Computed values

crystal & space group & system & method & electronic specific-heat coefficient γ [mJ/(mol K²)] \\
\hline
Co$_{2}$Y$_{2}$LaB$_{2}$O$_{3}$ & No. 139 & -0.5% biaxial strain in the (001) plane & PBEsol+DMFT & 7.36 \\
RuHf$_{2}$ & No. 123 & - & PBEsol+DMFT & 5.298 \\
Cr$_{2}$Mn$_{3}$Ta & No. 65 & - & PBEsol+DMFT & 32.904 \\
PdTa & No. 129 & - & PBEsol+DMFT & 2.318 \\